Calculated properties

formula & space group & method & remark & result \\
\hline
IrRh2 & I4/mmm & HSE06 & - & unit cell volume (6 atoms) 81.94 Å³ \\
CsSrSb & P4/nmm & r2SCAN+D4 & - & unit cell volume (6 atoms) 287.3 Å³; volume per atom 47.89 Å³ \\
CdZn2Se2Te & P3m1 & r2SCAN & - & unit cell volume 159.5 Å³; number of atoms in the cell 6 \\
LiMn2CuP2 & P4222 & r2SCAN & - & unit cell volume 182.5 Å³; number of formula units Z 2 \\
Mg$_2$HgGe & Fm$\bar{3}$m, cubic & LDA & - & unit cell volume 304.7 Å³; number of formula units Z 4 \\
CaMg$_2$F$_6$ & P$\bar{3}$1m, trigonal & r2SCAN & - & unit cell volume (Z = 1) 112.2 Å³; volume per atom 12.47 Å³ \\
beta-barium orthotitanate & - & r2SCAN+D3 & - & unit cell volume (Z = 4) 490.8 Å³; volume per atom 17.53 Å³ \\
KMgAlAs$_2$ & P2$_1$/c, monoclinic & HSE06 & - & unit cell volume (20 atoms) 509.4 Å³ \\
Ti$_3$Nb$_2$N$_5$ & R$\bar{3}$m, rhombohedral & rSCAN & - & unit cell volume (hexagonal axes) 298.7 Å³; number of formula units Z 3 \\
RbNaCeCl6 & P-31c & r2SCAN+rVV10 & - & unit cell volume 587.2 Å³; number of atoms in the cell 18 \\
BaCaTi$_2$O$_6$ & Imm2, orthorhombic & rigid-ion Morse (force field) & doubtful & unit cell volume 243.2 Å³; number of formula units Z 2 \\
MgZnSnGeO6 & R3 & SevenNet-l3i5 (machine-learned potential) & - & unit cell volume (hexagonal axes, 30 atoms) 332.2 Å³ \\
VRu3 & P63/mmc & r2SCAN & - & unit cell volume (Z = 2) 107.5 Å³; volume per atom 13.44 Å³ \\
η-AuSn$_4$ & Ccce, orthorhombic & rSCAN & - & unit cell volume 508.5 Å³; number of formula units Z 4 \\
MgZn$_5$O$_6$ & P3m1, trigonal & PBE+D3(BJ) & - & unit cell volume 146.5 Å³; number of formula units Z 1 \\
pyrochlore gadolinium stannate & - & PBEsol & - & unit cell volume 1145 Å³; number of formula units Z 8 \\
AgCu5 & Pmmm & PBEsol & - & unit cell volume (6 atoms) 73.63 Å³ \\
HgZn$_2$Te$_3$ & Imm2, orthorhombic & SG4 & - & unit cell volume (12 atoms) 358.6 Å³ \\
C10H8N2O2Te & P-1 & rVV10 & - & unit cell volume 484.3 Å³; number of atoms in the cell 46 \\
ZrTi2SiO8 & P-1 & SevenNet-0 (machine-learned potential) & - & unit cell volume (12 atoms) 127.4 Å³ \\
LiY$_4$ZnSi$_2$ & I4/mcm, tetragonal & r2SCAN & - & unit cell volume 757.4 Å³; number of formula units Z 4 \\
cubic cesium lead bromide & Pm$\bar{3}$m, cubic & PBE & - & unit cell volume (Z = 1) 215.4 Å³; volume per atom 43.09 Å³ \\
Rb$_2$PdAsP & P2$_1$/m, monoclinic & rMS-RPBEl & - & unit cell volume 322.8 Å³; number of atoms in the cell 10 \\
Li8InO6 & R-3 & r2SCAN & - & unit cell volume (hexagonal axes, Z = 3) 402.3 Å³ \\
MgTiH$_4$ & P4/mmm, tetragonal & r2SCAN & - & unit cell volume 47.88 Å³; number of formula units Z 1 \\
CdZn$_3$SeTe$_3$ & Amm2, orthorhombic & r2SCAN & - & unit cell volume 459.1 Å³; number of atoms in the cell 16 \\
Pd$_2$Te & P6$_3$/mmc, hexagonal & r2SCAN & - & unit cell volume 117.1 Å³; number of formula units Z 2 \\
cubic cobalt(II) oxide & Fm$\bar{3}$m, cubic & r2SCAN+U+rVV10 & - & unit cell volume (Z = 4) 76.64 Å³; volume per atom 9.580 Å³ \\
SrMg$_3$La$_2$ & P4/mmm, tetragonal & r2SCAN & - & unit cell volume (Z = 1) 199.7 Å³; volume per atom 33.29 Å³ \\
Ga$_4$AlP$_5$ & R3m, rhombohedral & GFN1-xTB (tight binding) & - & unit cell volume (hexagonal axes) 668.0 Å³; number of formula units Z 3 \\
BaSiF & R$\bar{3}$m, rhombohedral & r2SCAN & - & unit cell volume (hexagonal axes, Z = 6) 414.6 Å³ \\
FeCoNi$_2$ & P4/mmm, tetragonal & HSE06 & - & unit cell volume (4 atoms) 45.23 Å³ \\